MoIrSi in P6̄2m by r2SCAN => unit-cell volume (Z = 3) 127.9 Å³
GeBi₂Se₂Te₂ in I4̄m2 by PET-OMat-S (machine-learned potential) => unit-cell volume 442.6 Å³, number of atoms in the cell 14, volume per atom 31.62 Å³
Mn₂TlP₂ in I4/mmm by r2SCAN => unit cell volume 207.2 Å³, number of atoms in the cell 10
LiMg₂AlS₄ in Pmn2₁ by r2SCAN => conventional cell volume (16 atoms) 341.4 Å³
Sr₄C₁₃P₂ in P3̄ by r²SCAN+rVV10 => cell volume (Z = 2) 581.8 Å³, volume per atom 15.31 Å³
In₂PAs in P4̄m2 by PBE => unit cell volume 111.5 Å³, number of formula units Z 1
Pb₂TeS in R3̄m by PBEsol => unit cell volume (hexagonal axes) 351.9 Å³, number of formula units Z 3
NbV₂Si in Ama2 by PBEsol => volume of the conventional unit cell (Z = 4) 221.5 Å³